Calculations on Ca4Sb2Te in I-42d with an optimally tuned hybrid (PBE-based) yield a SR exact-exchange weight from optimal tuning of 32.1 % and a spread of the Wannier function used for tuning of 4.23 Å².

Calculations on beta-BiTaO₄ with an optimally tuned hybrid (PBE-based) yield a SR exact-exchange weight from optimal tuning of 22.6 % and a spread of the Wannier function used for tuning of 1.16 Å².